La4NiB14 (P4/mnc)
functional: r2SCAN
ρλ along the worst axis: 51.1 ×10⁻¹⁶ Ω m²

Ba$_2$Ni$_5$Sn$_4$ (C2/m)
functional: r2SCAN
ρλ along the worst axis: 44.2 ×10⁻¹⁶ Ω m²

ZrPd12Cu6 (R-3)
functional: r2SCAN
ρλ along the worst axis: 29.0 ×10⁻¹⁶ Ω m²

Zr2ZnP (Amm2)
functional: r2SCAN
ρλ along the worst axis: 21.9 ×10⁻¹⁶ Ω m²